1. ScRbPo2 (space group R-3m): r²SCAN+rVV10 m* of holes parallel to the (001) plane 0.26 m0, hole eff. mass (c direction) 2.4 m0
2. InYS3 (space group Ama2): r²SCAN+rVV10 hole effective mass along the b axis 0.63 m0, a-axis hole mass mh,a 1.7 m0, hole eff. mass (c direction) 3.3 m0
3. GdLiCl4 (space group I41/a): DFT (r2SCAN) m* of holes parallel to the (001) plane 6.8 m0, hole eff. mass (c direction) 1.5 m0
4. PaOSeI (space group R3m): r²SCAN+rVV10 m* of holes parallel to the (001) plane 0.55 m0, hole eff. mass (c direction) 2.7 m0
5. AuCuF4 (space group P-1): DFT (r2SCAN) hole effective mass at 12° from [101] 5.6 m0, hole effective mass at 17° from [10−1] 24 m0, effective hole mass at 8 degrees from the direction perpendicular to the a–c plane 45 m0
6. ordered RbBr0.8Cl0.2 (space group I4/mmm): r²SCAN+rVV10 m* of holes parallel to the (001) plane 2.2 m0, hole eff. mass (c direction) 32 m0
7. C8H10KNO6S (space group P-1): r²SCAN+rVV10 hole effective mass along the b axis 12 m0
8. ordered Ba1.5Sr0.5GeO4 (space group P-3m1): DFT (r2SCAN) m* of holes parallel to the (001) plane 11 m0, hole eff. mass (c direction) 3.1 m0